First-principles data

We ran DFT (r2SCAN) on α-Al$_{2}$O$_{3}$ and found that its cell volume V (hexagonal axes, 30 atoms) is 255.3 Å³. We ran DFT (r2SCAN) on K2NaAlO3 [C2/m] and found that its cell volume (Z = 4) is 433.4 Å³. When KTlSn$_{2}$Br$_{6}$ [R3, #146] is calculated with PET-OMat-S (machine-learned potential), the volume of the conventional unit cell (hexagonal axes) is 1188 Å³ and the number of atoms in the cell is 30. We ran r2SCAN+rVV10 on C$_{10}$H$_{10}$BiBr$_{5}$N$_{2}$ [P$\bar{1}$, #2] and found that its unit cell volume is 828.2 Å³ and its number of atoms in the cell is 56. We ran DFT (r2SCAN) on La$_{3}$Al$_{2}$I$_{4}$ [P3m1, #156] and found that its unit cell volume (Z = 1) is 339.0 Å³ and its volume per atom is 37.67 Å³. We ran vdW-DF3-opt1 on Rb$_{2}$TlAs [Amm2, #38] and found that its unit-cell volume is 306.1 Å³ and its number of formula units Z is 2. We ran DFT-PBEsol on TiWN$_{2}$ [R$\bar{3}$m, #166] and found that its unit-cell volume (hexagonal axes, Z = 3) is 115.6 Å³ and its volume per atom is 9.630 Å³. We ran DFT (r2SCAN) on Li$_{2}$FeS$_{2}$ [C2/m, #12] and found that its volume of the unit cell is 154.0 Å³ and its number of formula units Z is 2. We ran DFT-PBEsol on AgAl3 [C2/m] and found that its volume of the unit cell is 260.1 Å³ and its number of formula units Z is 4. We ran DFT-PBEsol on UIr3B2 [P6/mmm] and found that its cell volume V is 79.06 Å³ and its number of formula units Z is 1. We ran r2SCAN+rVV10 on Ti2ZrMoSe8 [C2/m] and found that its volume of the conventional unit cell (Z = 2) is 546.7 Å³. We ran MACE-MPA-0 (machine-learned potential) on HfTiV$_{2}$O$_{8}$ [Cmm2, #35] and found that its unit cell volume (24 atoms) is 265.2 Å³. When CsCl-type SrTe [Pm-3m] is calculated with r2SCAN+rVV10, the cell volume V is 66.56 Å³, the number of formula units Z is 1 and the volume per atom is 33.28 Å³. We ran DFT-PBEsol on MgAlBr$_{6}$ [Fm$\bar{3}$m, #225] and found that its unit cell volume is 1065 Å³ and its number of atoms in the cell is 32. When Rb$_{2}$TlPt$_{3}$Ir$_{3}$B$_{7}$N$_{7}$Te$_{12}$ [P3, #143] is calculated with r2SCAN+rVV10, the conventional cell volume is 799.8 Å³, the number of atoms in the cell is 35 and the volume per atom is 22.85 Å³. When HfZrW2C4 [P2/m] is calculated with DFT (r2SCAN), the unit-cell volume is 90.97 Å³ and the number of atoms in the cell is 8. When Cs$_{3}$BiS$_{4}$ [Pnma, #62] is calculated with DFT-PBEsol, the volume of the unit cell (32 atoms) is 1105 Å³. When Sr2Au2ZnSi5 [Amm2] is calculated with MACE-MPA-0 (machine-learned potential), the cell volume V is 401.5 Å³, the number of atoms in the cell is 20 and the volume per atom is 20.08 Å³. We ran SCAN on cubic TiH$_{2}$ and found that its conventional cell volume (12 atoms) is 84.44 Å³. We ran DFT (LDA) on SnCdHg2S4 [I-4] and found that its cell volume V (Z = 2) is 423.2 Å³ and its volume per atom is 26.45 Å³. We ran DFT (r2SCAN) on Ca2NiH6 [I4/mmm] and found that its unit cell volume is 164.2 Å³ and its number of atoms in the cell is 18. We ran DFT (r2SCAN) on CaScCuTe$_{3}$ [P2$_{1}$/m, #11] and found that its cell volume (Z = 2) is 329.5 Å³. We ran DFT (r2SCAN) on Zr3PdNi3P4 [Pm] and found that its unit cell volume (Z = 1) is 167.6 Å³. We ran PET-OMat-S (machine-learned potential) on OsRu3As8 [C2/m] and found that its unit-cell volume (Z = 2) is 413.9 Å³ and its volume per atom is 17.25 Å³.